DFT results

[DFT (r2SCAN)] r-Al2Ti: rms displacement at 298 K (Ti, c) = 0.062 Å, rms displacement at 298 K (Ti, perpendicular to c) = 0.065 Å, rms displacement at 298 K (Al, c) = 0.073 Å, rms displacement at 298 K (Al, perpendicular to c) = 0.071 Å
[DFT (r2SCAN)] Rb2HfCl6 (R-3): volume = 29.4 Å³ per atom
[r2SCAN+rVV10] YbTc2O8 (P-3m1): interband ε2 (3 eV) = 1.6, interband ε2 (5 eV) = 3.6
[r2SCAN+rVV10] rhombohedral Pt3CoO8 (R-3m, no. 166): sizes of spin moments (with spin-orbit coupling, Co) = 0.68 μB
[DFT (r2SCAN)] Hf8Zn (I4/mmm), at 1 GPa: lattice constant a = 9.393 Å, lattice constant c = 4.303 Å, density = 13.06 g/cm³, mean distance to the nearest neighbour = 3.083 Å, shortest distance from Zn to its first shell of neighbours = 3.079 Å, longest distance from Zn to its first shell of neighbours = 3.129 Å
[DFT (r2SCAN)] orthorhombic Ag2Sc7Te2 (Imm2, no. 44): field gradient Vzz (Ag) = 7.18 ×10²¹ V/m², field gradient's asymmetry (Ag) = 0.68
[DFT (r2SCAN)] tetragonal AuTiSc2O (P4/mmm, no. 123): nearest neighbours (Ti–O) = 2.08 Å, nearest neighbours (Sc–O) = 2.17 Å, nearest neighbours (Sc–Au) = 3.01 Å
[r2SCAN+rVV10 with HSE06 band edges] Na2AuSb (Cmcm), Sn on Sb's site: transition level above valence band (0/-1) = 0.42 eV, transition level below conduction band (0/-1) = 0.24 eV
[DFT (r2SCAN)] monoclinic IrNi2Mg8 (C2/m, no. 12): resistivity times mean free path along worst axis = 19.4 ×10⁻¹⁶ Ω m²
[DFT (r2SCAN)] Tb3Si2S8I (C2/c): bulk over shear modulus = 2.38, longitudinal sound speed = 4.38 km/s, transverse sound speed = 2.27 km/s, mean sound speed = 2.54 km/s, Debye temperature = 267 K, minimum lattice thermal conductivity = 0.62 W/(m K)
[DFT (r2SCAN)] orthorhombic CuPt2NiSc2 (Ibam, no. 72): states at the Fermi level = 0.45 per eV per atom
[r2SCAN with HSE06 band edges] cubic SnBi12O20 (I23, no. 197), Bi self-interstitial (remark: further charges may be stable): transition level above valence band (+3/+1) = 2.45 eV
[DFT (r2SCAN)] tetragonal TiPd2Sb (P4/mmm, no. 123): mean Bader basin volume (Pd) = 17.9 Å³, mean Bader basin volume (Ti) = 10.4 Å³, mean Bader basin volume (Sb) = 20.4 Å³
[DFT (r2SCAN)] tetragonal AlInMnS4 (I-4, no. 82), at 300 K: frequency below which heat is carried in 100 nm grains (50%) = 52 cm-1, frequency below which heat is carried in 100 nm grains (90%) = 104 cm-1
[r2SCAN with HSE06 band edges] HZO (HfZrO4) (Cmmm, no. 65), Zr self-interstitial (remark: further charges may be stable): transition level above valence band (0/-1) = 4.64 eV, transition level below conduction band (0/-1) = 0.65 eV, transition level above valence band (-1/-2) = 4.79 eV, transition level below conduction band (-1/-2) = 0.51 eV, transition level above valence band (-2/-4) = 4.99 eV, transition level below conduction band (-2/-4) = 0.31 eV
[r2SCAN+rVV10] monoclinic SnCaBa2S4 (P2/m, no. 10): electron mass (along b) = 0.40 m_e, electron mass (at 2° from [101]) = 0.43 m_e, electron mass (at 3° from [10−1]) = 0.75 m_e